formula, symmetry, theory, result
Y5Sb4Te, I4/m, r²SCAN+rVV10, ρλ along the worst axis 37.5 ×10⁻¹⁶ Ω m²
AuMo4Nb5, "P4/mmm, #123", r²SCAN, ρλ along the worst axis 15.1 ×10⁻¹⁶ Ω m²
GeLaRhSi2, "I4mm, #107", r²SCAN, ρλ along the worst axis 19.9 ×10⁻¹⁶ Ω m²
AsNiPu, "P63/mmc, #194", r²SCAN, ρλ along the worst axis 58.2 ×10⁻¹⁶ Ω m²; spin polarisation of the current 46 %
PbSe2Ta, "P-6m2, #187", r²SCAN, ρλ along the worst axis 53.6 ×10⁻¹⁶ Ω m²
Au2LaPd5, "I4/mmm, #139", r²SCAN, ρλ along the worst axis 24.3 ×10⁻¹⁶ Ω m²
In2La4O, "I4/mmm, #139", r²SCAN, ρλ along the worst axis 65.5 ×10⁻¹⁶ Ω m²
As2PtTi6, "P-62m, #189", r²SCAN, ρλ along the worst axis 32.4 ×10⁻¹⁶ Ω m²
HfTiZn, "P4/nmm, #129", r²SCAN, ρλ along the worst axis 20.2 ×10⁻¹⁶ Ω m²
In4Y3, "R-3, #148", r²SCAN, ρλ along the worst axis 27.1 ×10⁻¹⁶ Ω m²
MgIn4Bi2, Cmmm, r²SCAN+rVV10, ρλ along the worst axis 12.3 ×10⁻¹⁶ Ω m²
Al2CaY2, "P4/mbm, #127", r²SCAN, ρλ along the worst axis 44.4 ×10⁻¹⁶ Ω m²; spin polarisation of the current -10 %
MnTi4, "I4/m, #87", r²SCAN, ρλ along the worst axis 16.8 ×10⁻¹⁶ Ω m²
Mo8TaW2, "C2/m, #12", r²SCAN, ρλ along the worst axis 9.81 ×10⁻¹⁶ Ω m²
CuPd3Sb4Sr2, "P-4m2, #115", r²SCAN, ρλ along the worst axis 27.8 ×10⁻¹⁶ Ω m²
Al11LaRh, "C2/m, #12", r²SCAN, ρλ along the worst axis 18.8 ×10⁻¹⁶ Ω m²